Simulation summary

Formula, Symmetry, System, Functional, Remark, Result
Zr2CuZn3, P63/mmc, -, r2SCAN, -, small-sphere absorption in water over the 400–700 nm range 20 μm²/μm³; small-sphere absorption in water over the 700–1350 nm range 4.8 μm²/μm³
Ti3S2Se4, "P3m1, #156", -, TPSS, -, calculated energy gap 0.0 eV
Al8C2S7O, "Cm, #8", "biaxial ε_∥ = -1.5%, (010) plane", MS-PBEl, -, hole effective mass (harmonic mean over directions) 1.325 mₑ; E_strained − E_unstrained 3.200 meV per atom; half-trace of the in-plane stress tensor (compression negative) -1.748 GPa
ordered Ge0.25Si0.75, "R3m, #160", -, LDA, -, calculated energy gap 0.4 eV
C6H6CeNO8S, "P-1, #2", -, r²SCAN+rVV10, -, local magnetic moment on Ce 0.94 μB
Fm-3m SrS(100) on Imma Zn2SnO4(001) [spinel (100)], -, -, r²SCAN+rVV10 with HSE06 band edges, -, valence band offset of SrS with respect to Zn2SnO4 1.11 eV; conduction band offset of SrS with respect to Zn2SnO4 1.71 eV
Fe2Ni6Cu, C2/m, -, r2SCAN, -, zz component of the Fe electric-field-gradient tensor in its principal axis system -0.77 ×10²¹ V/m²; asymmetry parameter of the electric field gradient at Fe 0.50; zz component of the Cu electric-field-gradient tensor in its principal axis system -1.15 ×10²¹ V/m²; asymmetry parameter of the electric field gradient at Cu 0.48; magnitude of the Cu quadrupole coupling constant 6.13 MHz; highest NQR transition frequency for Cu 3.18 MHz
magnesium sulfate, "I-4, #82", -, r2SCAN, -, valence-band hole effective mass within the ab plane 24 mₑ; hole effective mass along the c axis 32 mₑ
C8H8Cl2CoN4, "I4122, #98", -, r²SCAN+rVV10, -, electron occupation of the 1s subshell per hydrogen atom 0.6; occupied H 1s band center relative to the valence band maximum -6.70 eV; electron occupation of the 3p subshell per chlorine atom 5.7; occupied Cl 3p band center relative to the valence band maximum -1.95 eV
Ti5NbCo4, "P4/mmm, #123", -, r2SCAN, -, wavelength at the reflectance minimum 560 nm; reflectance at the dip 50 %
Pd(001) on NaF(110) (rock salt structure), -, -, r²SCAN+rVV10, this method failed a lab check: a work of adhesion's change between two substrates, interfacial work of separation 0.72 J/m²; W_adh (upper limit 2 × metal surface energy) 0.72 J/m²; contact angle (CA) 131 deg
ordered Mg0.25Zn0.75Se, "P-43m, #215", -, r2SCAN, -, highest principal lattice thermal conductivity (LTC) at 300 K from an r2SCAN phonon BTE calculation 13.24 W/m-K
non-crystalline Ge35S53Sn12, -, -, r²SCAN+rVV10, a learned potential made the glass, harmonic lattice specific heat C_V at 100 K 0.259 J/g·K; harmonic lattice specific heat C_V at 150 K 0.329 J/g·K; harmonic lattice specific heat C_V at 200 K 0.368 J/g·K; harmonic lattice specific heat C_V at 250 K 0.390 J/g·K; harmonic lattice specific heat C_V at 300 K 0.404 J/g·K; harmonic lattice specific heat C_V at 400 K 0.419 J/g·K
Zn2InGa6, "C2/m, #12", -, r2SCAN, -, shortest Zn–Zn distance 2.48 Å; minimum Zn–Ga interatomic distance 2.53 Å; shortest Ga–Ga distance 2.56 Å; minimum In–Ga interatomic distance 2.96 Å
ZrMn5Al, Pnma, -, r2SCAN, -, DOS at E_F 0.53 per eV per atom
amorphous Hf78Sc22 oxide, -, -, r²SCAN+rVV10, a learned potential made the glass, electronic dielectric constant ε_el 4.36; zero-frequency dielectric constant 20.1
Bi2CuFeO6, "R3, #146", -, r²SCAN+U shifted to the HSE06 gap, -, ordinary index n_o at 589 nm (E ⊥ c) 3.26; refractive index n in the crystallographic c direction at λ = 589 nm 3.30
CsScF4, Cmcm, -, r²SCAN with spin–orbit coupling, -, VB spin splitting 0.00 meV; valence-band spin-splitting strength α_v 0.00 eV Å; spin-orbit-induced spin splitting in the conduction band 0.00 meV; k-linear conduction-band spin-splitting coefficient 0.00 eV Å
Sr6PdBi2, P-62m, -, r²SCAN+rVV10, -, zz component of the Pd electric-field-gradient tensor in its principal axis system 7.13 ×10²¹ V/m²; asymmetry parameter of the electric field gradient at Pd 0.00; magnitude of the Pd quadrupole coupling constant 114 MHz; highest NQR transition frequency for Pd 34.1 MHz; zz component of the Bi electric-field-gradient tensor in its principal axis system -1.05 ×10²¹ V/m²; asymmetry parameter of the electric field gradient at Bi 0.00
Eu2O3, C2/m, -, r2SCAN, -, net magnetization 1.91 T
Al2(SO4)(OH)3Cl·6H2O, C2/c, electrons, r²SCAN with spin–orbit coupling, -, thermoelectric power (TEP) at 600 K with doping of 1e+18 per cubic centimetre -495 uV/K; thermoelectric power (TEP) at 600 K with doping of 1e+19 per cubic centimetre -299 uV/K; thermoelectric power (TEP) at 600 K with doping of 1e+20 per cubic centimetre -126 uV/K
LuNiPb, "P-62m, #189", -, r2SCAN, -, elastic stiffness C11 164 GPa; elastic stiffness C12 60.1 GPa; elastic stiffness C13 79.8 GPa; elastic stiffness C33 117 GPa; elastic stiffness C44 69.3 GPa
LaPd2AsP, "P4/nmm, #129", -, r2SCAN, -, ε_2^inter(0.5 eV) 71; ε_2^inter(0.75 eV) 54; ε_2^inter(1 eV) 24; ε_2^inter(1.25 eV) 18; ε_2^inter(1.5 eV) 14; ε_2^inter(2 eV) 11
Cs2RbAg3Bi2, "R-3m, #166", -, r²SCAN+rVV10, -, E above hull 40 meV per atom; cohesive energy (E_coh) 2.42 eV per atom; ρ_calc 6.19 g/cm³; formation enthalpy with spin-orbit coupling -0.287 eV per atom